formula, symmetry, system, method, remark, result
orthorhombic Ca2MgWN4, "Pmn21, No. 31", -, r2SCAN, -, position of the strongest Raman peak 905 cm^-1; strongest Raman peak area as % of total spectral area 16; scattering efficiency of the strongest Raman-active phonon 110 ×10⁻⁹ per cm per sr; combined scattering efficiency of all Raman-active modes 690 ×10⁻⁹ per cm per sr; average ion-clamped dielectric constant 4.68
monoclinic CaFe(SO4)2, "C2/m, No. 12", -, r2SCAN+U, -, EFG tensor eigenvalue Vzz for S -2.07 ×10²¹ V/m²; quadrupole asymmetry parameter for sulfur 0.14; S quadrupolar coupling constant CQ (absolute value) 3.48 MHz; highest zero-field quadrupole resonance frequency of the S nuclei 1.75 MHz
Al2GeO5, Pnnm, electrons, r2SCAN with spin–orbit coupling, -, "S (300 K, doping 1e+18 cm⁻³) -382 uV/K; S (300 K, doping 1e+19 cm⁻³) -194 uV/K; S (300 K, doping 1e+20 cm⁻³) -59 uV/K"
YTi2Al20, Fd-3m, -, r2SCAN, -, EFG tensor eigenvalue Vzz for Y 0.00 ×10²¹ V/m²; EFG tensor eigenvalue Vzz for Ti -3.14 ×10²¹ V/m²; quadrupole asymmetry parameter for titanium 0.00; Ti quadrupolar coupling constant CQ (absolute value) 18.7 MHz; highest zero-field quadrupole resonance frequency of the Ti nuclei 4.02 MHz
rhombohedral Ti3Nb3Au2, "R32, No. 155", -, PET-OMat-S (machine-learned potential), -, V/N 17.3 Å³/atom
Mg4AgPt3Sb4, P-43m, -, LAK, -, V/N 22.0 Å³/atom
SrPbCdO2Br2, Cm, -, r2SCAN shifted to the HSE06 gap, -, lowest photon energy with direct absorption coefficient α_dir ≥ 1 μm⁻¹ 3.88 eV; calculated onset energy in excess of the band gap Eg 0.03 eV; lowest photon energy with direct absorption coefficient α_dir ≥ 10 μm⁻¹ 4.52 eV; α_direct at λ = 589 nm 0.00 per μm; ideal PCE at 0.5 μm absorber thickness (direct transitions only) 0.1 %
tetragonal BaZn2Hf2O7, "I4/mmm, No. 139", -, HSE06, -, calculated band gap Eg 4.63 eV
orthorhombic Ba2ScInS5, "Cmc21, No. 36", -, r2SCAN+rVV10 and r2SCAN, signs depend on the cell's orientation, piezoelectric constant d15 0.6 pC/N; piezoelectric constant d24 4.4 pC/N; piezoelectric constant d31 -2.3 pC/N; piezoelectric constant d32 3.5 pC/N; piezoelectric constant d33 2.6 pC/N
monoclinic Zr4IrPtNi2Ge8, "Cm, No. 8", -, PBEsol, -, "electronic DOS in a window of about ±0.4 eV centered on the Fermi energy 0.411 states/eV per atom; energy of mixing ΔE_mix (reference states: Zr2PtNiGe4 and Zr2IrNiGe4, both in space group Pm) -2.994 meV/atom"
trigonal LaMg2Bi2, "P-3m1, No. 164", -, PBEsol, -, net magnetic moment μ 0.00 μB per atom
orthorhombic Ce2SiO4Se, "Pbcm, No. 57", -, r2SCAN+U, -, number of electrons in occupied 5d states per Ce atom 1.3; occupied Ce 5d band center relative to the valence band maximum -4.51 eV; number of electrons in occupied 4f states per Ce atom 1.2; occupied Ce 4f band center relative to the valence band maximum -0.31 eV; number of electrons in occupied 3p states per Si atom 0.8; occupied Si 3p band center relative to the valence band maximum -6.56 eV